First-principles data

[r²SCAN+rVV10] trigonal Br7SeY3 (P3m1): electron effective mass mn* (density of states) = 2.6 mₑ, effective density of states at the conduction band edge at 300 K = 1.1e+20 cm⁻³, ΔE to next CB = 0.00 eV, effective mass of holes = 3.5 mₑ, m*_DOS,h = 5.6 mₑ, valence band effective density of states Nv at 300 K = 3.3e+20 cm⁻³
[r2SCAN meta-GGA] cubic MgSr (Pm-3m): Bader volume averaged over Sr sites = 25.7 Å^3, Bader volume averaged over Mg sites = 48.2 Å^3
[r²SCAN+rVV10] orthorhombic H2SeSi (Pnna): Bader volume averaged over Si sites = 7.1 Å^3, Bader volume averaged over H sites = 13.0 Å^3, Bader volume averaged over Se sites = 38.8 Å^3
[r2SCAN meta-GGA] RuIn3 (P42/mnm), at 600 K: κL along a = 2.0 W m⁻¹ K⁻¹, κL,b = 2.0 W m⁻¹ K⁻¹, lattice thermal conductivity along the c axis = 1.7 W m⁻¹ K⁻¹
[PBEsol+DMFT] tetragonal AuCu2GaSe4 (I-42m), -2% biaxial strain in the (100) plane: largest paramagnetic-state d-shell local moment at long times = 0.014 Bohr magnetons, max. d-shell μ_inst = 0.375 Bohr magnetons, quasiparticle mass enhancement = 1.004
[WC] cubic Cs3F6Sc (Fm-3m): calculated band gap Eg = 6.29 eV
[r²SCAN+rVV10 with HSE06 band edges] tetragonal NaMgAs(001)/t-ZrO2(001): hole barrier from NaMgAs into ZrO2 = 4.31 eV, electron barrier from ZrO2 into NaMgAs = 0.376 eV
[r2SCAN meta-GGA] trigonal Cu2GaO4Sc (P-3m1): hole effective mass mh* in the (001) plane = 1.9 mₑ, hole mass parallel to the c-axis = 7.1 mₑ
[r²SCAN+rVV10] rhombohedral Ba3InS6Y (R-3c): √⟨u²⟩ per Cartesian component for Ba at 298 K = 0.098 angstrom, √⟨u²⟩ per Cartesian component for Y at 298 K = 0.087 angstrom, √⟨u²⟩ per Cartesian component for In at 298 K = 0.087 angstrom, √⟨u²⟩ per Cartesian component for S at 298 K = 0.097 angstrom
[r²SCAN + SOC] monoclinic O3PdS (P2_1/m), free holes (remark: The undoped crystal's own electrons and holes change the coefficient by 10 μV/K or more up to 10¹⁹ per cm³ at 900 K, and the second set's often at heavier doping and lower temperature too. Those values hang on the gap, and on giving electrons and holes the same relaxation time. r2SCAN usually makes a gap too narrow. HSE06 gives these bands a gap of 2.38 eV): peak thermoelectric power factor per relaxation time at 300 K = 12 ×10¹⁰ W/(m K² s), peak thermoelectric power factor per relaxation time at 600 K = 26 ×10¹⁰ W/(m K² s), peak thermoelectric power factor per relaxation time at 900 K = 33 ×10¹⁰ W/(m K² s)
[r2SCAN meta-GGA] (001)-oriented tetragonal B24CMg2 surface (P-4n2), terminated by 2 B over 10 B, from the bulk band edges: surface EA = 3.19 eV
[r2SCAN meta-GGA] hexagonal CaHg2 (P6/mmm): SC gap = 0.049 meV, London length λL = 46 nm, coherence length in the superconducting state = 2300 nm, phonon-enhanced Sommerfeld coefficient = 4.4 mJ/(K² mol of formula units), total density of states at EF (spin up + spin down) = 0.42 per eV per atom, plasma frequency ωp = 5.2 eV
[r2SCAN meta-GGA] hexagonal GaHfZn (P6_3/mmc): calculated Eg (with SOC) = 0.00 eV
[HSE06 hybrid DFT] monoclinic GeSSe (P2_1/c), germanium monovacancy (V_Ge): (+2/0) defect level above the top of the valence band = 1.11 eV, (+2/0) defect level below the bottom of the conduction band = 1.50 eV, (0/−1) defect level above the top of the valence band = 1.81 eV, (0/−1) defect level below the bottom of the conduction band = 0.80 eV, (−1/−2) defect level above the top of the valence band = 1.87 eV, (−1/−2) defect level below the bottom of the conduction band = 0.74 eV
[r2SCAN meta-GGA] rhombohedral Al2Cu15Y2 (R-3m): Cu–Cu nearest-neighbor distance = 2.45 angstrom, first-neighbor distance r(Cu–Al) = 2.57 angstrom, first-neighbor distance r(Y–Cu) = 2.99 angstrom
[HSE06 + SOC] matlockite-type BiIO, negative charge carriers (e⁻): Seebeck coefficient at 300 K and a carrier concentration of 1e+18 cm⁻³ = -448 uV/K, Seebeck coefficient at 300 K and a carrier concentration of 1e+19 cm⁻³ = -250 uV/K, Seebeck coefficient at 300 K and a carrier concentration of 1e+20 cm⁻³ = -71 uV/K
[HSE06 hybrid DFT] orthorhombic Al3GaN5Sc (Imm2): calculated lowest direct bandgap = 3.758 eV
[r²SCAN+U+rVV10 shifted to the HSE06 gap] Li2MnI4 (I-42m): n∞ = 1.89, high-frequency dielectric constant ε∞ = 3.58, real refractive index (589 nm) = 1.94, long-wavelength birefringence = 0.040, birefringence at 589 nm = 0.043, Abbe coefficient = 24
[r²SCAN+rVV10] tetragonal As2Be11P6Sr (I-4m2): net spin moment = 0.00 μ_B/atom
[r²SCAN+rVV10 with HSE06 band edges] cubic HfRu(110)/hexagonal WSe2(0001) contact (remark: this method failed a lab check: a barrier's change between two metals on one substrate): φBn = 0.553 eV, φBp = 0.863 eV
[r2SCAN meta-GGA] tetragonal AsNi5Sn (P4/mmm): ε″ (interband, 3 eV) = 11, ε″ (interband, 5 eV) = 7.3
[r²SCAN with HSE06 band edges] Sr2CaWO6 (P21/c), N on O's site, site 4e at 0.27 0.73 0.45 (remark: further charges may be stable): (+3/+2) defect level above the top of the valence band = 0.78 eV, (+3/+2) defect level below the bottom of the conduction band = 3.85 eV, (+2/0) defect level above the top of the valence band = 1.96 eV, (+2/0) defect level below the bottom of the conduction band = 2.67 eV, (0/−1) defect level above the top of the valence band = 1.96 eV, (0/−1) defect level below the bottom of the conduction band = 2.66 eV
[r²SCAN+rVV10] trigonal CaPaS6U (P-31c): U-site μ_spin magnitude (incl. SOC) = 1.06 Bohr magnetons, total spin magnetic moment with spin-orbit coupling = 0.92 μB per formula unit
[r²SCAN with HSE06 band edges] cerussite (CO3Pb), thallium atom occupying a lead lattice site (Tl_Pb), in the growth that favours it most (remark: further charges may be stable): charge-state -1 formation energy (EF at the VB maximum) = 2.16 eV
[r²SCAN+rVV10] tetragonal CoMoRh2 (I4/mmm) (remark: doubtful: it includes the strain energy of another functional's geometry): formation energy per atom = -0.13 eV per atom
[PET-OMat-S (machine-learned potential)] tetragonal CoGe4Nb4Ni3 (I-42m): lowest zone-center optical phonon frequency (negative if imaginary) = 109.0 cm-1
[r2SCAN meta-GGA] monoclinic AlMnO8Pa2 (C2/m): net spin moment = 0.00 μ_B/atom
[r2SCAN meta-GGA] (001)-oriented orthorhombic Fe5Mn surface (Amm2), terminated by Fe over Fe and Mn and, on the other side, terminated by Fe over Fe, Fe and Mn: average surface energy = 2.40 J/m², mean surface stress (fxx + fyy)/2 (tension positive) = 1.0 N/m
[DD-RSH-CAM] B-O5Ta2, interstitial aluminum (Al_i): zero-phonon line (ZPL) for hole capture at q = +2 = 4.72 eV, lattice relaxation energy for hole capture by the +2 charge state = 1.02 eV, avg. phonon energy (h⁺ capture at q = +2) = 88 meV, lower bound on the HR factor for hole capture at charge +2 = 11.7, classical energy barrier for hole capture by multiphonon emission at charge +2 = 3.35 eV, PL band maximum ħω_max for radiative capture of a VBM hole in charge state +2 = 3.70 eV
[r²SCAN+rVV10] rhombohedral Ba3BiLaS6 (R-3c): G-modulus = 27.1 GPa, elastic modulus = 68.5 GPa, Poisson's ratio = 0.27, density = 5.02 g/cm³, inverse volume compressibility = 48.7 GPa, A^U = 0.24
[r2SCAN meta-GGA] triclinic CuInSeSnTe3 (P1): volume = 31.7 Å3/atom
[r2SCAN meta-GGA] Gd3BiO7 (P-1): F_vib(50 K) = 55 meV/atom, F_vib(100 K) = 53 meV/atom, F_vib(200 K) = 42 meV/atom, F_vib(298 K) = 21 meV/atom, F_vib(600 K) = -78 meV/atom, F_vib(1000 K) = -267 meV/atom